crystal  symmetry  method  result
LaLu₂BiO₆  Pmn2₁, #31  r2SCAN meta-GGA  volume of the conventional unit cell (20 atoms) 291.6 Å³; volume per atom 14.58 Å³
B₄PN₃  P4̄3m, #215  DFT (PBEsol)  cell volume V (8 atoms) 58.18 Å³
HfO2  Pbca  DFT (PBE)  unit cell volume 280.1 Å³; number of formula units Z 8; volume per atom 11.67 Å³
RuIr₃B  P3m1, #156  DFT (PBEsol)  conventional cell volume (Z = 1) 62.20 Å³
Cs₆BiSbSe₆  R3m, #160  PET-OMAD-S (machine-learned potential)  conventional cell volume (hexagonal axes) 1649 Å³; number of formula units Z 3
CeIrH₆  R3̄m, #166  r2SCAN meta-GGA  conventional cell volume (hexagonal axes, 24 atoms) 219.4 Å³; volume per atom 9.140 Å³
SrAu₂Bi₃  C2/m, #12  r2SCAN+rVV10  cell volume V 670.6 Å³; number of atoms in the cell 24
Ta₂RuN₃  P6̄2m, #189  DFT (PBEsol)  volume of the conventional unit cell 65.23 Å³; number of formula units Z 1